r²SCAN gives LiAg3I4 in I-42m (+2% biaxial strain in the (001) plane) a strain normal to the (001) plane of -3.268 %.

r²SCAN predicts that Pd2Ge in P4/nmm (+1.2% biaxial strain in the (001) plane) has a strain normal to the (001) plane of -0.983 %.

r²SCAN predicts that WMoSn in I4/mmm, No. 139 (under biaxial strain of +0.5% in the (001) plane) has a strain normal to the (001) plane of -0.370 %.